1. Ni5Cr [P4/mmm]: PBEsol+DMFT Sommerfeld coefficient 56.832 mJ/(mol K²)
2. PtSn2Nb2S10 [P-3m1], at 4 GPa: PBEsol+DMFT Sommerfeld coefficient 14.25 mJ/(mol K²)